With r²SCAN, we obtain for CrPt5 (#189) (remark: not the ground state) a magnetic moment of 0.46 μB per atom. With r²SCAN+rVV10, we obtain for rock-salt EuSe a colour CIELAB (L*) of 47, a colour CIELAB (a*) of 0.00, a colour CIELAB (b*) of -4 and a colour CIELAB (C*) of 4. Calculations on Au9La3Sn2 (#71) with r²SCAN yield a colour CIELAB (L*) of 82, a colour CIELAB (a*) of 0.00, a colour CIELAB (b*) of 11 and a colour CIELAB (C*) of 11. With HSE06, we obtain for a vacancy on the Y sublattice (V_Y) in O6Sc3Y (#206) a transition level above valence band (+3/+2) of 0.57 eV, a transition level below conduction band (+3/+2) of 4.86 eV, a transition level above valence band (+2/+1) of 0.83 eV, a transition level below conduction band (+2/+1) of 4.60 eV, a transition level above valence band (+1/0) of 1.31 eV and a transition level below conduction band (+1/0) of 4.12 eV. With r²SCAN+rVV10, we obtain for C18H19N (#5) an electron density of states mass of 11 m_e, an effective density of conduction states at 300 K of 9.2e+20 per cm³, a distance to the next conduction band of 0.01 eV, a hole mass of 18 m_e, a hole density of states mass of 9.3 m_e and an effective density of valence states at 300 K of 7.1e+20 per cm³. With PBEsol, we obtain for CsO4Rb2Re (#82) (uniaxially strained by -3.6% along [110]) an onset of strong absorption (10 per μm) of 3.316 eV, a reflectance at 589 nm of 14.37 %, a refractive index at 589 nm of 2.203, an extinction coefficient at 589 nm of 0.179, a refractive index at 193 nm of 1.853 and an extinction coefficient at 193 nm of 0.499. Calculations on TiSi2O6 (C2/c) with r²SCAN yield a formation energy of -3.10 eV per atom. Calculations on CeYbCuTe3 (Cmcm) with r²SCAN+rVV10 yield a nearest neighbours (Cu–Te) of 2.62 Å, a nearest neighbours (Ce–Te) of 3.15 Å and a nearest neighbours (Yb–Te) of 3.18 Å.